When Y6WBi2 (space group P-62m) is calculated with r²SCAN+rVV10, the hull distance is 73 meV per atom, the energy of cohesion is 4.85 eV per atom, the density of states at the Fermi energy is 0.49 per eV per atom, the Sommerfeld constant without mass enhancement is 10.44 mJ/(mol K²), the volumetric mass density is 7.30 g/cm^3 and the heat of formation with spin-orbit effects included is -0.433 eV per atom.
When monoclinic Be2B2O5 (space group Cm) is calculated with r²SCAN, harmonic, the upper-to-lower edge frequency ratio of the lowest phonon band gap (r2SCAN, 1 if no gap) is 1, the zero-point energy (r2SCAN) is 127.1 meV per atom and the phonon entropy at 298 K calculated with r2SCAN is 58.5 J/(mol K).
When tetragonal PtNbHf2 (space group P4/mmm) is calculated with r²SCAN, the hull distance is 52 meV per atom, the energy of cohesion is 6.79 eV per atom, the density of states at the Fermi energy is 0.78 per eV per atom, the Sommerfeld constant without mass enhancement is 7.32 mJ/(mol K²), the volumetric mass density is 14.24 g/cm^3 and the heat of formation with spin-orbit effects included is -0.579 eV per atom.
We ran r²SCAN+rVV10 on La3BiSb2 (space group Immm) and found that its hull distance is 1 meV per atom, its energy of cohesion is 4.92 eV per atom, its density of states at the Fermi energy is 0.08 per eV per atom, its Sommerfeld constant without mass enhancement is 1.08 mJ/(mol K²), its volumetric mass density is 6.81 g/cm^3 and its heat of formation with spin-orbit effects included is -1.450 eV per atom.